Simulation summary

NbWS2Se2 [C2/m] by PBEsol+DMFT -> Sommerfeld coefficient γ 7.104 mJ/(mol K²)
V5S4 [I4/m] by PBEsol+DMFT -> Sommerfeld coefficient γ 18.873 mJ/(mol K²)